With GGA-PBEsol, we obtain for Ni2In3 (P-3m1) a volume of the unit cell of 86.69 Å³ and a number of atoms in the cell of 5.
Calculations on Ti3Mo3SnGe (R3) with r²SCAN+SOC yield a cell volume V (hexagonal axes, Z = 3) of 386.9 Å³.
With mBEEF, we obtain for SrBe2N2 (I4/mcm) a unit-cell volume (Z = 4) of 239.4 Å³.
With r²SCAN, we obtain for Sr2Ir4InGa3 (P-4m2) a unit-cell volume of 197.8 Å³ and a number of formula units Z of 1.